P-type conduction in barium zinc arsenide (Ba2ZnAs2) (space group Ibam) was studied in HSE06 with spin–orbit coupling, where its thermoelectric power at 900 K and a carrier density of 1e+18 cm⁻³ equals 680 μV K⁻¹, its thermoelectric power at 900 K and a carrier density of 1e+19 cm⁻³ equals 525 μV K⁻¹, its thermoelectric power at 900 K and a carrier density of 1e+20 cm⁻³ equals 328 μV K⁻¹ and its thermoelectric power at 900 K and a carrier density of 1e+21 cm⁻³ equals 132 μV K⁻¹.